BaPbPCl [R3m] was studied in r2SCAN meta-GGA, where its volume of the unit cell (hexagonal axes) equals 393.3 Å³ and its number of formula units Z equals 3.

Within PBEsol+U, HgZnTe2 [P3m1] is found to have a cell volume V (4 atoms) of 125.7 Å³.

Within DFT (PBE), LiY2Zn8In [Pmmm] is found to have a conventional cell volume of 223.5 Å³ and a number of atoms in the cell of 12.

CoAl2Si [P6_3/mmc] was studied in DFT (PBEsol), where its unit cell volume equals 105.1 Å³ and its number of formula units Z equals 2.

Within r²SCAN+D4, InGa2AlO6 [Cm] is found to have a volume of the conventional unit cell of 218.9 Å³ and a number of atoms in the cell of 20.

Within DFT-LDA, Zn3SnTe4 [I-42m] is found to have a unit-cell volume of 483.8 Å³, a number of formula units Z of 2 and a volume per atom of 30.24 Å³.

Within DFT (PBEsol), RbNaI2O6 [Pm] is found to have a conventional cell volume (10 atoms) of 175.2 Å³.

BaMg2 [C2/c] was studied in DFT (PBEsol), where its unit-cell volume (12 atoms) equals 412.6 Å³ and its volume per atom equals 34.38 Å³.

Within DFT-LDA, V4AuSiC2 [P-6m2] is found to have a cell volume V (Z = 1) of 91.07 Å³.

Within DFT (PBE), Na2HfO3 [P63/mcm] is found to have a unit-cell volume of 159.4 Å³ and a number of formula units Z of 2.

Within OFR2, AlW3 [P4/mmm] is found to have a conventional cell volume (4 atoms) of 61.45 Å³ and a volume per atom of 15.36 Å³.

Within r²SCAN+rVV10, TmI3 [C2/m] is found to have a unit cell volume of 659.7 Å³, a number of atoms in the cell of 16 and a volume per atom of 41.23 Å³.

Sc3Ir2Sn [P4/mmm] was studied in r2SCAN meta-GGA, where its unit cell volume equals 112.6 Å³ and its number of formula units Z equals 1.

Within r2SCAN meta-GGA, Rb2ZrSi2O7 [P2_1/m] is found to have a volume of the unit cell (Z = 2) of 352.6 Å³.

Eu2SF2 [P-3m1] was studied in r²SCAN+rVV10, where its unit cell volume (Z = 1) equals 98.05 Å³.

Within r2SCAN meta-GGA, Ni3RuSi4 [Pm] is found to have a cell volume V of 98.48 Å³ and a number of atoms in the cell of 8.

Within MACE-MPA-0+D3(BJ) (machine-learned potential), BiAgSeTe [R-3m] is found to have a conventional cell volume (hexagonal axes, 24 atoms) of 676.1 Å³.

LiZn2ScO4 [I-42m] was studied in r2SCAN meta-GGA, where its unit cell volume equals 191.8 Å³, its number of formula units Z equals 2 and its volume per atom equals 11.99 Å³.

hexagonal gadolinium disilicide was studied in r2SCAN meta-GGA, where its conventional cell volume equals 57.96 Å³, its number of formula units Z equals 1 and its volume per atom equals 19.32 Å³.

Within BEEF-vdW, BaNa2HfSe3S [Cm] is found to have a cell volume V of 461.1 Å³ and a number of atoms in the cell of 16.

Within DFT (PBEsol), Mn5FeGe2 [Amm2] is found to have a cell volume (Z = 2) of 183.4 Å³ and a volume per atom of 11.47 Å³.

CuAl2-type chromium diantimonide [I4/mcm] was studied in DFT (PBE), where its volume of the unit cell (Z = 4) equals 246.0 Å³ and its volume per atom equals 20.50 Å³.

Sc5Ir4Ga [P4/mmm] was studied in PET-OMat-S (machine-learned potential), where its unit cell volume equals 172.2 Å³, its number of atoms in the cell equals 10 and its volume per atom equals 17.22 Å³.

EuTa2S6 [P21/c] was studied in r2SCAN meta-GGA, where its unit-cell volume (36 atoms) equals 829.8 Å³.

MgTc [Pm-3m] was studied in r²SCAN+rVV10, where its unit-cell volume (Z = 1) equals 32.72 Å³.

HfNiRhSi [P63mc] was studied in DFT (PBE), where its cell volume equals 120.0 Å³ and its number of atoms in the cell equals 8.

Ba [Cmcm] was studied in MS1, where its cell volume (4 atoms) equals 264.7 Å³.

1T-vanadium disulfide was studied in r²SCAN+D3(BJ), where its cell volume equals 52.07 Å³ and its number of atoms in the cell equals 3.

Within r2SCAN meta-GGA, Pb3Zn3S2Se4 [P-3m1] is found to have a cell volume of 274.8 Å³, a number of atoms in the cell of 12 and a volume per atom of 22.90 Å³.

Zr2Ni2AlSb [R3m] was studied in r2SCAN meta-GGA, where its cell volume (hexagonal axes) equals 327.6 Å³ and its number of atoms in the cell equals 18.

AuBiCl4 [Cmmm] was studied in PET-MAD-S 1.6+D3(BJ) (machine-learned potential), where its unit cell volume (Z = 2) equals 346.0 Å³.

Within DFT-LDA, 1T-hafnium diselenide is found to have a unit cell volume (3 atoms) of 69.71 Å³.